Calculated properties

Crystal  Symmetry  Case  Method  Remark  E$_{f}$ [eV per atom]  experiment
V4Ni2C  Fd-3m  -  DFT-r2SCAN  -  -0.38  -
InTeS  #14  -  DFT-PBEsol  -  -0.36  -
Ni$_{3}$NbTa  #99  superlattice, 1/1 stacking  DFT (LDA)  doubtful: it includes the strain energy of another functional's geometry  -0.26  -
Ti6Ge2Ta  P-62m  -  PET-MAD-S 1.6 (machine-learned potential)  -  -0.35  -
Pd$_{2}$La$_{3}$Ge$_{4}$  #12  -  MS2  doubtful: it includes the strain energy of another functional's geometry  -0.96  -
Cu(BF4)F  P4/n  -  r2SCAN+U+rVV10  -  -2.55  -
In$_{16}$O$_{17}$  #8  -  DFT-r2SCAN  -  -1.55  -
SnZr$_{6}$Sb  #38  -  DFT-r2SCAN  -  -0.44  -
hexagonal Ge$_{2}$Sb$_{2}$Te$_{5}$  -  -  vdW-DF3-opt2  -  -0.09  formation enthalpy -96.16 kJ/mol (layered tetradymite-like, 298 K, silver-saturated, extrapolated from 455-505 K, EMF of galvanic cells)
Tc$_{2}$LaKO$_{6}$  #65  -  DFT-HSE06  -  -2.19  -
Pa2LiRb2Se6  #12  -  r2SCAN+rVV10  -  -1.58  -
Au$_{3}$Sc$_{4}$Ge  #166  -  DFT-r2SCAN  -  -0.83  -
MgCu$_{2}$Au  #119  -  WC  -  -0.20  -
YSrF$_{5}$  #15  -  DFT-r2SCAN  -  -4.39  -
orthorhombic AlGdO$_{3}$  -  -  DFT-r2SCAN  -  -3.58  formation enthalpy -1785 kJ/mol, or -3.7001 eV/atom (perovskite, 298 K)
ordered Nb$_{0.75}$Ta$_{0.25}$W$_{1.5}$Mo$_{0.5}$  #71  -  DFT-HSE06  -  -0.08  -